Calculated properties

According to r2SCAN, the point defect Fe_{i} in non-crystalline zirconium-oxygen (33.3 at.% Zr and 66.7 at.% O) (site-averaged, EF at the VBM, referenced to bcc Fe) (remark: the same calculation in HSE06 failed its lab check; a learned potential made the glass) has a formation energy in charge state +4 of -5.02 eV, a formation energy in charge state +3 of -4.74 eV, a formation energy in charge state +2 of -3.30 eV, a formation energy in charge state +1 of -0.65 eV and a formation energy in charge state 0 of 2.83 eV.
At the r2SCAN level, the point defect Ti_{Sn} in non-crystalline zinc-tin-oxygen (20 at.% Zn, 20 at.% Sn and 60 at.% O) (mean over sites, Fermi level at the valence band's top, against ω-Ti and grey Sn) (remark: the same calculation in HSE06 failed its lab check; a learned potential made the glass) shows a formation energy in charge state +1 of -4.36 eV and a formation energy in charge state 0 of -4.50 eV.